Computed values

Within DFT-r2SCAN, ordered In₀.₅Al₃.₅NP₃ (Pmm2, No. 25) is found to have a longest distance from Al to its first shell of neighbours of 2.398 Å.
Within DFT-r2SCAN, EuAg4Sb2 (R-3m) is found to have a log moment slope with log volume of 0.06 and a hydrostatic bulk modulus of 57.9 GPa.
CrVS₄ (C2, No. 5) was studied in r2SCAN+rVV10, where its energy above hull equals 70 meV/atom, its cohesive energy equals 4.41 eV/atom and its density equals 3.46 g/cm³.
Within r2SCAN+rVV10 shifted to the HSE06 gap, C₃₀H₂₄N₄ (P-1, No. 2) is found to have a refractive index at 589 nm (at 23° from b) of 1.71, a refractive index at 589 nm (at 16° from c) of 2.04 and a refractive index at 589 nm (at 41° from a) of 2.46.
PdNb₂Se₆ (C2/m, No. 12) was studied in DFT-r2SCAN, where its density of states within about 0.2 eV of the Fermi level equals 0.152 states/eV per atom.
MnRu (Pnma, No. 62) was studied in DFT-r2SCAN, where its theoretical band gap equals 0.00 eV.
RhIn₅ (Pmma, No. 51) was studied in DFT-r2SCAN, where its field gradient Vzz (Rh) equals -2.34 ×10²¹ V/m² and its field gradient's asymmetry (Rh) equals 0.49.
C substituting for N in SrCa2ZnN (Pmmm) (1 in 6) was studied in DFT-PBEsol, where its density of states within about 0.4 eV of the Fermi level equals 0.755 states/eV per atom.
Within DFT-r2SCAN, LaPdGaAl₂ (Imm2, No. 44) is found to have a volume of 20.3 Å³/atom.
Nb₂MoPt (P4/mmm, No. 123) was studied in PET-MAD-S 1.6 (machine-learned potential), where its energy of formation equals -0.38 eV/atom.
LiMoO₂ (Cmc2₁, No. 36) was studied in r2SCAN+U, where its density equals 5.06 g/cm³ and its energy above competing phases equals 21 meV/atom.
Within HISS, a neutral germanium vacancy (VGe) (site 1 of 2) in GeSiC₃ (Cm, No. 8) (50 atoms/cell) is found to have a density of states within about 0.4 eV of the Fermi level of 0.067 states/eV per atom.
NbOBr2 (C2) was studied in r2SCAN+rVV10 and r2SCAN, where its strongest infrared line equals 508 cm-1, its strongest infrared line's intensity equals 4149 km/mol, its total infrared intensity equals 4733 km/mol and its highest polar longitudinal frequency equals 837 cm-1.
The aluminum–magnesium complex (AlTi–MgTi) in rutile (TiO₂) was studied in DFT-r2SCAN (remark: sensitive to the host's soft mode), where its transition level above valence band (0/-3) equals -0.21 eV.
Within mBEEF, Sr₂IrPt₃In₄ (P-4m2, No. 115) (at a pressure of 1.5 GPa) is found to have a density of states within about 0.2 eV of the Fermi level of 0.451 states/eV per atom.
Within r2SCAN+rVV10 with HSE06 band edges, Sn on Te's site in TeSe2 (R-3m) (in the growth that favours it most) (remark: further charges may be stable) is found to have a formation energy with Fermi level at valence band top (charge 0) of 0.01 eV, a formation energy with Fermi level at valence band top (charge -1) of 0.97 eV and a formation energy with Fermi level at valence band top (charge -2) of 1.76 eV.